DFT results

half-Heusler ErPtBi, (1 1 0) surface plane, ErPtBi-terminated, with ErPtBi beneath by r²SCAN -> work function 3.70 eV
NiZn3 [I4/mmm], (1 1 0) surface plane, nonmagnetic calculation by r²SCAN -> work function 4.56 eV
MnNbO4 [I-4m2], (1 0 0) surface plane, film thickness 5.8 Å by AM05 -> work function 5.55 eV
CaWB3 [P21/m], (1 0 -1) surface plane, WB-terminated, with B beneath by r²SCAN -> work function 4.85 eV
half-Heusler TaCoSn, (3 1 1) surface plane, terminated by a half layer of Sn, with Ta beneath by r²SCAN -> work function 4.37 eV
La2MnAgAs2O2 [P-4m2], (1 0 2) surface plane, MnO-terminated, with As beneath by r²SCAN -> work function 3.69 eV
LaRh2Sn4 [Pnma], (0 0 1) surface plane, Sn-terminated, with Rh (out of RhSn), a half layer of La, Sn (out of RhSn), Sn, Sn and 2 Rh beneath by r²SCAN -> work function 4.02 eV
Ta11Pd20Hg8 [Immm], (0 0 1) surface plane by r2SCAN+rVV10 -> work function 4.28 eV
Ba7TeSe5 [Cmcm], (0 1 0) surface plane, terminated by a half layer of Ba, with 2 Ba and Te beneath by r2SCAN+rVV10 -> work function 3.23 eV
Pt4Be [I4/m], (210) surface by r²SCAN -> work function 5.52 eV
Mg2Rh3Si [Cmmm], (1 1 0) surface plane by r²SCAN -> work function 3.81 eV
Ta3Os [P4/mmm], (1 0 2) surface plane by GGA-PBEsol -> work function 4.72 eV